Simulation summary

PtSn₆Sb (C2/m, no. 12) was studied in r2SCAN meta-GGA, where its 5d-projected electron count per Pt site in the occupied bands equals 9.0, its Pt 5d-band center vs. EF (occupied states) equals -3.94 eV, its 5s-projected electron count per Sn site in the occupied bands equals 1.6, its Sn 5s-band center vs. EF (occupied states) equals -7.13 eV, its 5p-projected electron count per Sn site in the occupied bands equals 2.4 and its Sn 5p-band center vs. EF (occupied states) equals -3.02 eV.

Within r2SCAN meta-GGA, La₂Ru₂Ga₂C (C2/m, no. 12) is found to have a 4s-projected electron count per Ga site in the occupied bands of 1.2, a Ga 4s-band center vs. EF (occupied states) of -6.36 eV, a 4p-projected electron count per Ga site in the occupied bands of 2.1, a Ga 4p-band center vs. EF (occupied states) of -2.03 eV, a 2p-projected electron count per C site in the occupied bands of 2.9 and a C 2p-band center vs. EF (occupied states) of -4.08 eV.

Within r2SCAN+rVV10, CrAsTe4 (P2/m) is found to have a 5s-projected electron count per Te site in the occupied bands of 1.9, a Te 5s-band center vs. EF (occupied states) of -11.05 eV, a 5p-projected electron count per Te site in the occupied bands of 4.2 and a Te 5p-band center vs. EF (occupied states) of -2.71 eV.

Within r2SCAN meta-GGA, Y2Pt4AuSi3 (P-4m2) is found to have a 3p-projected electron count per Si site in the occupied bands of 2.9 and a Si 3p-band center vs. EF (occupied states) of -4.28 eV.

Within r2SCAN meta-GGA, V₂CuZn (Pmma, no. 51) is found to have a 3d-projected electron count per V site in the occupied bands of 4.0, a V 3d-band center vs. EF (occupied states) of -1.55 eV, a 3d-projected electron count per Cu site in the occupied bands of 9.8, a Cu 3d-band center vs. EF (occupied states) of -3.32 eV, a 3d-projected electron count per Zn site in the occupied bands of 10 and a Zn 3d-band center vs. EF (occupied states) of -7.51 eV.

GdMnGe (Pnma, no. 62) was studied in r2SCAN meta-GGA, where its 5d-projected electron count per Gd site in the occupied bands equals 2.3, its Gd 5d-band center vs. EF (occupied states) equals -2.29 eV, its 4f-projected electron count per Gd site in the occupied bands equals 7.0, its Gd 4f-band center vs. EF (occupied states) equals -5.34 eV, its 3d-projected electron count per Mn site in the occupied bands equals 5.5 and its Mn 3d-band center vs. EF (occupied states) equals -3.40 eV.

Ca(HF)(AsF6)2 (P21/c) was studied in r2SCAN meta-GGA, where its 2p-projected electron count per F site in the occupied bands equals 5.6 and its centre of gravity of the occupied F 2p states with respect to the top of the valence band equals -1.83 eV.

Fe3Pt5 (C2/c) was studied in r2SCAN meta-GGA, where its 3d-projected electron count per Fe site in the occupied bands equals 6.5, its Fe 3d-band center vs. EF (occupied states) equals -3.65 eV, its 5d-projected electron count per Pt site in the occupied bands equals 9.0 and its Pt 5d-band center vs. EF (occupied states) equals -3.67 eV.

Sr₂RhIrZn₆ (R3̄m, no. 166) was studied in r2SCAN meta-GGA, where its 4d-projected electron count per Rh site in the occupied bands equals 9.0, its Rh 4d-band center vs. EF (occupied states) equals -2.63 eV, its 5d-projected electron count per Ir site in the occupied bands equals 8.7, its Ir 5d-band center vs. EF (occupied states) equals -2.65 eV, its 3d-projected electron count per Zn site in the occupied bands equals 10 and its Zn 3d-band center vs. EF (occupied states) equals -7.29 eV.

Pd₇As (Fm3̄m, no. 225) was studied in r2SCAN meta-GGA, where its 4d-projected electron count per Pd site in the occupied bands equals 9.3, its Pd 4d-band center vs. EF (occupied states) equals -2.62 eV, its 4s-projected electron count per As site in the occupied bands equals 1.7, its As 4s-band center vs. EF (occupied states) equals -11.40 eV, its 4p-projected electron count per As site in the occupied bands equals 3.1 and its As 4p-band center vs. EF (occupied states) equals -5.08 eV.

Within r2SCAN+U, K₃CdNi₂F₉ (P3̄m1, no. 164) is found to have a 2p-projected electron count per F site in the occupied bands of 5.8 and a centre of gravity of the occupied F 2p states with respect to the top of the valence band of -2.42 eV.

Within r2SCAN meta-GGA, CaRhPdIn (F4̄3m, no. 216) is found to have a 5p-projected electron count per In site in the occupied bands of 2.2 and an In 5p-band center vs. EF (occupied states) of -2.97 eV.

Within r2SCAN+U, CrF₄ (I4₁md, no. 109) is found to have a 3d-projected electron count per Cr site in the occupied bands of 3.7, a centre of gravity of the occupied Cr 3d states with respect to the top of the valence band of -3.34 eV, a 2p-projected electron count per F site in the occupied bands of 5.5 and a centre of gravity of the occupied F 2p states with respect to the top of the valence band of -3.27 eV.

Ba₄HfRu₃O₁₂ (R3̄m, no. 166) was studied in r2SCAN meta-GGA, where its 5p-projected electron count per Ba site in the occupied bands equals 5.9, its centre of gravity of the occupied Ba 5p states with respect to the top of the valence band equals -12.24 eV, its 5d-projected electron count per Hf site in the occupied bands equals 1.8, its centre of gravity of the occupied Hf 5d states with respect to the top of the valence band equals -4.50 eV, its 4d-projected electron count per Ru site in the occupied bands equals 5.9 and its centre of gravity of the occupied Ru 4d states with respect to the top of the valence band equals -3.75 eV.

La2Ni5C3 (P4/mbm) was studied in r2SCAN meta-GGA, where its 5d-projected electron count per La site in the occupied bands equals 2.1, its La 5d-band center vs. EF (occupied states) equals -2.84 eV, its 4f-projected electron count per La site in the occupied bands equals 0.2, its La 4f-band center vs. EF (occupied states) equals -2.08 eV, its 3d-projected electron count per Ni site in the occupied bands equals 8.7 and its Ni 3d-band center vs. EF (occupied states) equals -2.14 eV.

ZrCoP (Pnma, no. 62) was studied in r2SCAN meta-GGA, where its 4d-projected electron count per Zr site in the occupied bands equals 3.3, its Zr 4d-band center vs. EF (occupied states) equals -3.06 eV, its 3d-projected electron count per Co site in the occupied bands equals 8.0, its Co 3d-band center vs. EF (occupied states) equals -2.00 eV, its 3p-projected electron count per P site in the occupied bands equals 3.7 and its P 3p-band center vs. EF (occupied states) equals -5.04 eV.

Within r2SCAN meta-GGA, YNi₂Sn (Fm3̄m, no. 225) is found to have a 4d-projected electron count per Y site in the occupied bands of 2.5, an Y 4d-band center vs. EF (occupied states) of -2.77 eV, a 3d-projected electron count per Ni site in the occupied bands of 9.0, a Ni 3d-band center vs. EF (occupied states) of -1.68 eV, a 5s-projected electron count per Sn site in the occupied bands of 1.3 and a Sn 5s-band center vs. EF (occupied states) of -8.31 eV.

Within r2SCAN meta-GGA, CaBi₂O₄ (R3m, no. 160) is found to have a 6s-projected electron count per Bi site in the occupied bands of 1.8, a centre of gravity of the occupied Bi 6s states with respect to the top of the valence band of -8.73 eV, a 6p-projected electron count per Bi site in the occupied bands of 1.4, a centre of gravity of the occupied Bi 6p states with respect to the top of the valence band of -4.15 eV, a 2p-projected electron count per O site in the occupied bands of 5.1 and a centre of gravity of the occupied O 2p states with respect to the top of the valence band of -2.87 eV.

Within r2SCAN meta-GGA, CaMgSn (P6̄2m, no. 189) is found to have a 5s-projected electron count per Sn site in the occupied bands of 1.7, a Sn 5s-band center vs. EF (occupied states) of -7.56 eV, a 5p-projected electron count per Sn site in the occupied bands of 4.5 and a Sn 5p-band center vs. EF (occupied states) of -2.08 eV.

Sr2Ga2F10·H2O (Cmce) was studied in r2SCAN meta-GGA, where its 4s-projected electron count per Ga site in the occupied bands equals 0.4, its centre of gravity of the occupied Ga 4s states with respect to the top of the valence band equals -5.12 eV, its 4p-projected electron count per Ga site in the occupied bands equals 0.6, its centre of gravity of the occupied Ga 4p states with respect to the top of the valence band equals -3.04 eV, its 2p-projected electron count per O site in the occupied bands equals 5.0 and its centre of gravity of the occupied O 2p states with respect to the top of the valence band equals -2.93 eV.

V₅CoRu₆ (Cmmm, no. 65) was studied in r2SCAN meta-GGA, where its 3d-projected electron count per V site in the occupied bands equals 3.8, its V 3d-band center vs. EF (occupied states) equals -2.78 eV, its 3d-projected electron count per Co site in the occupied bands equals 7.6, its Co 3d-band center vs. EF (occupied states) equals -2.86 eV, its 4d-projected electron count per Ru site in the occupied bands equals 7.3 and its Ru 4d-band center vs. EF (occupied states) equals -3.46 eV.

AuInS (P2₁/c, no. 14) was studied in r2SCAN meta-GGA, where its 5d-projected electron count per Au site in the occupied bands equals 9.5, its centre of gravity of the occupied Au 5d states with respect to the top of the valence band equals -3.76 eV, its 5s-projected electron count per In site in the occupied bands equals 1.2, its centre of gravity of the occupied In 5s states with respect to the top of the valence band equals -5.07 eV, its 5p-projected electron count per In site in the occupied bands equals 1.7 and its 3p-projected electron count per S site in the occupied bands equals 4.7.

Cs₃Y₃NpSe₈ (R3̄m, no. 166) was studied in r2SCAN+rVV10, where its 4p-projected electron count per Se site in the occupied bands equals 4.8 and its centre of gravity of the occupied Se 4p states with respect to the top of the valence band equals -1.55 eV.

Y3Pt2ZnIn3 (P-62m) was studied in r2SCAN meta-GGA, where its 5s-projected electron count per In site in the occupied bands equals 1.2, its In 5s-band center vs. EF (occupied states) equals -5.93 eV, its 5p-projected electron count per In site in the occupied bands equals 2.5 and its In 5p-band center vs. EF (occupied states) equals -2.70 eV.